Calculated properties

- VMn2Al3 (P4mm): r2SCAN enthalpy of formation -0.3 eV/atom